{"formula": "Ti4NbC3N2", "sg": "R-3m", "xc": "PBEsol", "DOS near EF (about ±0.2 eV) [states/eV per atom]": 0.302}
{"formula": "HfTaSeTe3", "sg": "Pm", "case": "+2% biaxial strain in the (001) plane, other dimensions held", "xc": "HISS", "DOS near EF (about ±0.2 eV) [states/eV per atom]": 0.339}
{"formula": "WRh2Ni", "sg": "I4/mmm", "xc": "PBEsol", "DOS near EF (about ±0.2 eV) [states/eV per atom]": 0.930, "avg. Fermi velocity vF [10⁵ m/s]": 3.168, "VRH shear modulus G [GPa]": 137.6, "E_VRH [GPa]": 358.3, "single-crystal elastic constant C11 [GPa]": 412.7, "single-crystal elastic constant C12 [GPa]": 238.8}
{"formula": "In2Sn5", "sg": "Immm", "xc": "HSE12", "DOS near EF (about ±0.2 eV) [states/eV per atom]": 0.444}
{"formula": "FeC2N2S2", "sg": "C2/m", "case": "-1.5% [100] uniaxial strain", "xc": "r²SCAN+rVV10+SOC", "remark": "not the ground state; doubtful", "DOS near EF (about ±0.2 eV) [states/eV per atom]": 0.377}
{"formula": "Nb7Ru", "sg": "Im-3m", "xc": "mBEEF", "DOS near EF (about ±0.2 eV) [states/eV per atom]": 1.069}
{"formula": "CoPt2Ni", "sg": "P2/m", "case": "+2.4% biaxial strain in the (001) plane", "xc": "LAK", "DOS near EF (about ±0.2 eV) [states/eV per atom]": 0.401, "avg. Fermi velocity vF [10⁵ m/s]": 6.124, "spin polarisation of the electronic states near the Fermi level [%]": -22.81, "highest spin moment of any atom [Bohr magnetons]": 2.167}
{"formula": "ScIr2Cd", "sg": "Fm-3m", "xc": "optB88-vdW", "DOS near EF (about ±0.2 eV) [states/eV per atom]": 0.504, "avg. Fermi velocity vF [10⁵ m/s]": 6.417}
{"formula": "HfZrSi2", "sg": "Amm2", "xc": "LDA", "DOS near EF (about ±0.2 eV) [states/eV per atom]": 0.248, "avg. Fermi velocity vF [10⁵ m/s]": 5.127}
{"formula": "AgAu2Pb", "sg": "Cmc21", "case": "-0.75% biaxial strain in the (100) plane", "xc": "r²SCAN", "remark": "doubtful", "DOS near EF (about ±0.2 eV) [states/eV per atom]": 0.357}
{"formula": "SrAg4", "sg": "I4/mmm", "case": "+1.6% (100) biaxial strain", "xc": "TPSS", "DOS near EF (about ±0.2 eV) [states/eV per atom]": 0.374}
{"formula": "LaAg2Ga2", "sg": "I4/mmm", "case": "on the lattice of LaAg2Si2", "xc": "PBEsol", "DOS near EF (about ±0.2 eV) [states/eV per atom]": 0.646}
{"formula": "TiNi4Ga", "sg": "Cmmm", "case": "lattice fixed to that of ScNi4Ga", "xc": "HSE06", "DOS near EF (about ±0.2 eV) [states/eV per atom]": 0.566}
{"formula": "AuAgCuIn3(110)", "sg": "C2/m", "case": "4.7 Å slab", "xc": "r²SCAN+SOC", "remark": "doubtful", "DOS near EF (about ±0.2 eV) [states/eV per atom]": 0.404}
{"formula": "CoLi7", "sg": "Fm-3m", "xc": "HSE12", "remark": "not the ground state", "DOS near EF (about ±0.2 eV) [states/eV per atom]": 0.355, "spin polarisation of the electronic states near the Fermi level [%]": 0.59, "highest spin moment of any atom [Bohr magnetons]": 2.072}
{"formula": "Ag2Ta2Se5S", "sg": "Cm", "xc": "MS-B86bl", "DOS near EF (about ±0.2 eV) [states/eV per atom]": 0.043}
{"formula": "RuPdP", "sg": "P4/nmm", "xc": "PBEsol", "DOS near EF (about ±0.2 eV) [states/eV per atom]": 0.764, "VRH shear modulus G [GPa]": 31.14, "E_VRH [GPa]": 88.38, "single-crystal elastic constant C11 [GPa]": 239.4, "single-crystal elastic constant C12 [GPa]": 115.2, "single-crystal elastic constant C13 [GPa]": 172.5}
{"formula": "CoNi7", "sg": "Fm-3m", "case": "lattice fixed to that of CoIr7", "xc": "PBEsol+SOC", "DOS near EF (about ±0.2 eV) [states/eV per atom]": 2.097, "highest spin moment of any atom [Bohr magnetons]": 1.985, "largest magnitude of the atomic orbital moment μL [Bohr magnetons]": 0.150}
{"formula": "TaNbSe", "sg": "P4mm", "xc": "rVV10", "DOS near EF (about ±0.2 eV) [states/eV per atom]": 0.672, "VRH shear modulus G [GPa]": 42.18, "E_VRH [GPa]": 107.3, "single-crystal elastic constant C11 [GPa]": 224.6, "single-crystal elastic constant C12 [GPa]": 102.9, "single-crystal elastic constant C13 [GPa]": 29.60}
{"formula": "Ag8Li", "sg": "P-3m1", "case": "lattice fixed to that of Ag8Cu", "xc": "PBEsol", "DOS near EF (about ±0.2 eV) [states/eV per atom]": 0.266}
{"formula": "Co3Ni", "sg": "P63/mmc", "xc": "r²SCAN", "DOS near EF (about ±0.2 eV) [states/eV per atom]": 0.544, "spin polarisation of the electronic states near the Fermi level [%]": -55.59, "highest spin moment of any atom [Bohr magnetons]": 1.848}
{"formula": "Ca2CuAgMnO2S2", "sg": "I-4m2", "xc": "OFR2", "DOS near EF (about ±0.2 eV) [states/eV per atom]": 0.262, "spin polarisation of the electronic states near the Fermi level [%]": -53.10, "highest spin moment of any atom [Bohr magnetons]": 3.744}
{"formula": "MgHg3S2Se2", "sg": "R-3m", "xc": "LDA", "DOS near EF (about ±0.2 eV) [states/eV per atom]": 0.423}
{"formula": "211 MAX phase Ti2AlC", "case": "+4.5% biaxial (10-10) strain at constant perpendicular cell length", "xc": "vdW-DF-C09", "DOS near EF (about ±0.2 eV) [states/eV per atom]": 0.360}